DFT results

compound, space group, theory, K/μ, compressional wave velocity [km/s], v_t [km/s], mean sound velocity v_m [km/s], Debye characteristic temperature [K], κ_min [W/m-K]
HO12P4Sm, P-1, r²SCAN, 1.04, 4.76, 3.09, 3.38, 430, 1.1